Crystal; Space group; Method; Result
WTi; Pm-3m; r2SCAN meta-GGA; "cell volume V 31.83 Å³; number of formula units Z 1; volume per atom 15.92 Å³"
K2TlI3; Immm; GGA-PBEsol; "cell volume V 507.4 Å³; number of formula units Z 2"
ZrCu; Pm-3m; EAM (force field); cell volume V (Z = 1) 32.47 Å³
AlInNSb; P3m1; PET-OMat-S (machine-learned potential); cell volume V (4 atoms) 88.81 Å³
Mo2VCsO8; P-3m1; PBEsol+U; "cell volume V 222.4 Å³; number of atoms in the cell 12"
C3Si; P-4m2; r2SCAN meta-GGA; "cell volume V 32.00 Å³; number of formula units Z 1"
ZnNaAs; P4/nmm; r2SCAN meta-GGA; cell volume V (Z = 2) 120.4 Å³
Sn2Mn2InLi; Imma; HSE06 hybrid DFT; cell volume V (24 atoms) 538.9 Å³
Al2GaN3; P63mc; SCAN+rVV10; cell volume V (Z = 2) 127.9 Å³
cubic CsSnBr3; Pm-3m; DFT-LDA; cell volume V (Z = 1) 180.6 Å³
In2SbAs; P-4m2; PET-OMat-S (machine-learned potential); "cell volume V 132.2 Å³; number of formula units Z 1"
PuCu2Cs2O6; C2/m; r2SCAN+U; "cell volume V 393.8 Å³; number of formula units Z 2"
diamond cubic silicon; -; GGA-PBE; "cell volume V 163.6 Å³; number of atoms in the cell 8; volume per atom 20.44 Å³"
InSBr; Pmmn; r2SCAN+rVV10; "cell volume V 156.8 Å³; number of formula units Z 2"
CdMg3Se4; I-42m; r2SCAN meta-GGA; "cell volume V 429.0 Å³; number of formula units Z 2"
matlockite PbFCl; P4/nmm; SevenNet-l3i5 (machine-learned potential); cell volume V (6 atoms) 126.7 Å³
hexagonal sodium antimonide; P63/mmc; MACE-MPA-0+D3(BJ) (machine-learned potential); "cell volume V 220.0 Å³; number of formula units Z 2; volume per atom 27.50 Å³"
Ga2Cu2ScMg; P-3m1; r2SCAN+D3(BJ); cell volume V (Z = 1) 93.49 Å³
Sc3InN4; I4/mmm; PET-OMAD-S (machine-learned potential); "cell volume V 184.1 Å³; number of formula units Z 2"
Na2InAlCl6; P4/mmm; PET-MAD-S 1.6 (machine-learned potential); "cell volume V 274.2 Å³; number of formula units Z 1"
ZnHgSeTe; P3m1; DFT-LDA; "cell volume V 111.8 Å³; number of formula units Z 1"
InFeY; C2/m; r2SCAN meta-GGA; "cell volume V 261.7 Å³; number of formula units Z 4"
LaAg3As2; P-3m1; r2SCAN meta-GGA; "cell volume V 126.1 Å³; number of atoms in the cell 6; volume per atom 21.01 Å³"
PdK2S2; Cmc21; HSE06 hybrid DFT; cell volume V (20 atoms) 501.8 Å³
orthorhombic inverse perovskite Ca3SiO; Pnma; r2SCAN meta-GGA; cell volume V (Z = 4) 418.0 Å³
GeC3; P-4m2; GFN1-xTB (tight binding); cell volume V (4 atoms) 34.49 Å³
InPd5Se; P4/mmm; r2SCAN+rVV10; "cell volume V 114.1 Å³; number of atoms in the cell 7"
Mo2TaSi6; C2/m; MACE-MPA-0 (machine-learned potential); "cell volume V (18 atoms) 249.0 Å³; volume per atom 13.83 Å³"
WN2 (tungsten dinitride); P-6m2; optB86b-vdW; cell volume V (3 atoms) 28.77 Å³
CuRaSi2O6; P4/mmm; r2SCAN+rVV10; cell volume V (20 atoms) 287.8 Å³
Lu2C; R-3m; vdW-DF-cx; "cell volume V (hexagonal axes) 180.2 Å³; number of atoms in the cell 9; volume per atom 20.02 Å³"
wurtzite lithium fluoride; P63mc; SevenNet-0 (machine-learned potential); cell volume V (Z = 2) 42.42 Å³